First-principles data

Calculations on BaCa3Ga2 in Cmmm with r2SCAN meta-GGA yield an ω_p of 2.55 eV, a root mean square (RMS) electron velocity on the Fermi surface of 3.43 ×10⁵ m/s, a ρλ of 29.5 ×10⁻¹⁶ Ω m², a smallest principal plasma frequency of 1.44 eV, a largest principal plasma frequency of 3.64 eV and a ρ × λ (best axis) of 17.9 ×10⁻¹⁶ Ω m². With r2SCAN meta-GGA, we obtain for AlRhRuY₂ in Imm2 an ω_p of 3.89 eV, a root mean square (RMS) electron velocity on the Fermi surface of 4.85 ×10⁵ m/s, a ρλ of 16.6 ×10⁻¹⁶ Ω m², a smallest principal plasma frequency of 3.13 eV, a largest principal plasma frequency of 5.01 eV and a ρ × λ (best axis) of 10.5 ×10⁻¹⁶ Ω m². With r2SCAN meta-GGA, we obtain for Ba21Al40 in P31m an ω_p of 1.24 eV, a root mean square (RMS) electron velocity on the Fermi surface of 2.06 ×10⁵ m/s, a ρλ of 72.6 ×10⁻¹⁶ Ω m², a smallest principal plasma frequency of 0.78 eV, a largest principal plasma frequency of 1.42 eV and a ρ × λ (best axis) of 57.4 ×10⁻¹⁶ Ω m². With r2SCAN meta-GGA, we obtain for SrIrGa in P-6m2 an ω_p of 4.50 eV, a root mean square (RMS) electron velocity on the Fermi surface of 6.84 ×10⁵ m/s, a ρλ of 17.4 ×10⁻¹⁶ Ω m², a smallest principal plasma frequency of 3.01 eV, a largest principal plasma frequency of 5.08 eV and a ρ × λ (best axis) of 14.6 ×10⁻¹⁶ Ω m². With r2SCAN meta-GGA, we obtain for PtPd₄Ba₂Sb₃ in P4̄m2 an ω_p of 3.90 eV, a root mean square (RMS) electron velocity on the Fermi surface of 4.99 ×10⁵ m/s, a ρλ of 16.7 ×10⁻¹⁶ Ω m², a smallest principal plasma frequency of 2.62 eV, a largest principal plasma frequency of 4.40 eV and a ρ × λ (best axis) of 13.0 ×10⁻¹⁶ Ω m². With r2SCAN meta-GGA, we obtain for FeW₂V₅ in I4/mmm an ω_p of 4.26 eV, a root mean square (RMS) electron velocity on the Fermi surface of 3.63 ×10⁵ m/s, a ρλ of 11.0 ×10⁻¹⁶ Ω m², a smallest principal plasma frequency of 3.29 eV, a largest principal plasma frequency of 4.66 eV and a ρ × λ (best axis) of 9.04 ×10⁻¹⁶ Ω m². Calculations on Ba2Pd8P in Amm2 with r2SCAN meta-GGA yield an ω_p of 2.89 eV, a root mean square (RMS) electron velocity on the Fermi surface of 3.84 ×10⁵ m/s, a ρλ of 23.7 ×10⁻¹⁶ Ω m², a smallest principal plasma frequency of 1.66 eV, a largest principal plasma frequency of 3.55 eV and a ρ × λ (best axis) of 15.9 ×10⁻¹⁶ Ω m². Calculations on La2Rh3AgSn4 in P-4m2 with r2SCAN meta-GGA yield an ω_p of 4.02 eV, a root mean square (RMS) electron velocity on the Fermi surface of 4.56 ×10⁵ m/s, a ρλ of 14.5 ×10⁻¹⁶ Ω m², a smallest principal plasma frequency of 2.85 eV, a largest principal plasma frequency of 4.49 eV and a ρ × λ (best axis) of 11.7 ×10⁻¹⁶ Ω m². Calculations on Co₂Sr₂CP₂ in C2/m with r2SCAN meta-GGA yield an ω_p of 2.41 eV, a root mean square (RMS) electron velocity on the Fermi surface of 3.03 ×10⁵ m/s, a ρλ of 28.1 ×10⁻¹⁶ Ω m², a smallest principal plasma frequency of 1.63 eV, a largest principal plasma frequency of 2.85 eV and a ρ × λ (best axis) of 20.4 ×10⁻¹⁶ Ω m². Calculations on In₅Sc₄Ca in P4/mmm with r2SCAN meta-GGA yield an ω_p of 3.09 eV, a root mean square (RMS) electron velocity on the Fermi surface of 3.97 ×10⁵ m/s, a ρλ of 24.4 ×10⁻¹⁶ Ω m², a smallest principal plasma frequency of 2.22 eV, a largest principal plasma frequency of 3.44 eV and a ρ × λ (best axis) of 19.6 ×10⁻¹⁶ Ω m². Calculations on Au₂PtBa₄ in C2/m with r2SCAN meta-GGA yield an ω_p of 2.05 eV, a root mean square (RMS) electron velocity on the Fermi surface of 3.83 ×10⁵ m/s, a ρλ of 46.9 ×10⁻¹⁶ Ω m², a smallest principal plasma frequency of 1.84 eV, a largest principal plasma frequency of 2.15 eV and a ρ × λ (best axis) of 41.2 ×10⁻¹⁶ Ω m². With r2SCAN meta-GGA, we obtain for In₂Au₄AgCa in R3̄m an ω_p of 6.39 eV, a root mean square (RMS) electron velocity on the Fermi surface of 9.59 ×10⁵ m/s, a ρλ of 11.9 ×10⁻¹⁶ Ω m², a smallest principal plasma frequency of 5.38 eV, a largest principal plasma frequency of 6.84 eV and a ρ × λ (best axis) of 10.7 ×10⁻¹⁶ Ω m². With r²SCAN+rVV10, we obtain for IrSr₂N in I4̄2d an ω_p of 4.01 eV, a root mean square (RMS) electron velocity on the Fermi surface of 5.66 ×10⁵ m/s, a ρλ of 18.7 ×10⁻¹⁶ Ω m², a smallest principal plasma frequency of 1.67 eV, a largest principal plasma frequency of 6.54 eV and a ρ × λ (best axis) of 7.43 ×10⁻¹⁶ Ω m². Calculations on Cu₂Li₂CsBr₆ in C2/m with r²SCAN+U+rVV10 yield an ω_p of 1.43 eV, a root mean square (RMS) electron velocity on the Fermi surface of 4.33 ×10⁵ m/s, a ρλ of 104 ×10⁻¹⁶ Ω m², a smallest principal plasma frequency of 0.04 eV, a largest principal plasma frequency of 2.47 eV and a ρ × λ (best axis) of 34.9 ×10⁻¹⁶ Ω m². Calculations on YNiBi2 in P4/nmm with r2SCAN meta-GGA yield an ω_p of 4.36 eV, a root mean square (RMS) electron velocity on the Fermi surface of 5.62 ×10⁵ m/s, a ρλ of 16.5 ×10⁻¹⁶ Ω m², a smallest principal plasma frequency of 2.71 eV, a largest principal plasma frequency of 4.99 eV and a ρ × λ (best axis) of 13.0 ×10⁻¹⁶ Ω m². With r2SCAN meta-GGA, we obtain for LaPdHg in P-62m an ω_p of 3.42 eV, a root mean square (RMS) electron velocity on the Fermi surface of 3.94 ×10⁵ m/s, a ρλ of 17.7 ×10⁻¹⁶ Ω m², a smallest principal plasma frequency of 2.94 eV, a largest principal plasma frequency of 4.23 eV and a ρ × λ (best axis) of 11.8 ×10⁻¹⁶ Ω m².